Computed values

At the DFT-r2SCAN level, a neutral Pd vacancy in SrPd5 (space group P6/mmm) (site 2c at 1/3 2/3 0, Pd-rich) shows a unrelaxed formation energy of 1.01 eV and a change of net moment of 0.0 μB.